HSE06 gives the silicon-beryllium pair (SiGa–BeGa) in beta-gallium oxide (remark: shallow levels aren't counted) a most positive stable charge state of 1 e and a lowest stable net charge of 0 e.
HSE06 gives the yttrium-tantalum pair (YHf–TaHf) in monoclinic hafnium oxide in P2₁/c (remark: shallow levels aren't counted) a most positive stable charge state of 1 e and a lowest stable net charge of -2 e.
HSE06 gives the lanthanum-boron pair (LaHf–BSi) in hafnium silicate in I4₁/amd (remark: the host may rearrange around B_Si–La_Hf(+1); shallow levels aren't counted) a most positive stable charge state of 1 e.
HSE06 predicts that Cu on Zn's site next to Sn on Zn's site in wurtzite ZnO in P63mc (remark: shallow levels aren't counted) has a most positive stable charge state of 2 e and a lowest stable net charge of 1 e.
HSE06 predicts that Ca on Al's site next to Mg on Al's site in α-Al2O3 in R-3c (remark: the host may rearrange around Ca_Al–Mg_Al(+2); shallow levels aren't counted) has a most positive stable charge state of 2 e.
HSE06 predicts that the hydrogen-germanium pair (Hᵢ–Ge_{Si}) in beta-silicon nitride (remark: shallow levels aren't counted) has a most positive stable charge state of 1 e.
HSE06 gives the vacancy-sodium pair (VO–NaMg) in B1 magnesium oxide (remark: shallow levels aren't counted) a most positive stable charge state of 1 e and a lowest stable net charge of -1 e.
HSE06 gives the vacancy-germanium pair (VN–GeGa) in alpha-gallium nitride (remark: shallow levels aren't counted) a most positive stable charge state of 2 e and a lowest stable net charge of 0 e.